Calculations on Ca₅Zn₂Sn₅ (Immm) with DFT-r2SCAN yield a shear modulus of 28.3 GPa, a Young's modulus of 70.4 GPa, a Poisson ratio of 0.24, a density of 4.79 g/cm³, a hydrostatic bulk modulus of 45.0 GPa and a universal anisotropy index of 0.47.

Calculations on HfPt₇Si₂ (I4/mmm) with DFT-r2SCAN yield a shear modulus of 91.0 GPa, a Young's modulus of 242 GPa, a Poisson ratio of 0.33, a density of 16.9 g/cm³, a hydrostatic bulk modulus of 238 GPa and a universal anisotropy index of 0.45.

Calculations on Mn5Ti(PO4)6 (P1) with r²SCAN+U yield a shear modulus of 54.6 GPa, a Young's modulus of 144 GPa, a Poisson ratio of 0.32, a density of 3.38 g/cm³, a hydrostatic bulk modulus of 130 GPa and a universal anisotropy index of 0.22.

With DFT-r2SCAN, we obtain for K₃GdSi₂O₇ (P6₃/mcm) a shear modulus of 45.9 GPa, a Young's modulus of 118 GPa, a Poisson ratio of 0.29, a density of 3.57 g/cm³, a hydrostatic bulk modulus of 92.5 GPa and a universal anisotropy index of 0.04.

Calculations on Ca₂YMgS₄ (P2/m) with DFT-r2SCAN yield a shear modulus of 48.0 GPa, a Young's modulus of 118 GPa, a Poisson ratio of 0.23, a density of 3.16 g/cm³, a hydrostatic bulk modulus of 73.8 GPa and a universal anisotropy index of 0.36.

With DFT-r2SCAN, we obtain for CrAu₄Zn₃ (R3̄m) a shear modulus of 23.0 GPa, a Young's modulus of 65.1 GPa, a Poisson ratio of 0.42, a density of 13.5 g/cm³, a hydrostatic bulk modulus of 130 GPa and a universal anisotropy index of 7.3.

With r²SCAN+U, we obtain for LiMoO₂ (R3̄m) a shear modulus of 36.5 GPa, a Young's modulus of 97.8 GPa, a Poisson ratio of 0.34, a density of 5.51 g/cm³, a hydrostatic bulk modulus of 101 GPa and a universal anisotropy index of 1.8.

Calculations on LiHgAl₃Si₃O₁₂ (P1̄) with DFT-r2SCAN yield a shear modulus of 62 GPa and a Young's modulus of 157 GPa.

Calculations on Cu₂CdSiSe₃S (Cm) with DFT-r2SCAN yield a shear modulus of 27 GPa and a Young's modulus of 72 GPa.

Calculations on GeSiS₄ (I4̄) with DFT-r2SCAN yield a shear modulus of 19 GPa and a Young's modulus of 46 GPa.

With DFT-r2SCAN, we obtain for La₄RuZn₂ (C2/m) a shear modulus of 10.7 GPa, a Young's modulus of 29.6 GPa, a Poisson ratio of 0.38, a density of 6.68 g/cm³, a hydrostatic bulk modulus of 38.3 GPa and a universal anisotropy index of 1.8.

With r²SCAN+rVV10, we obtain for NaSbTeO₆ (P321) a shear modulus of 61 GPa and a Young's modulus of 158 GPa.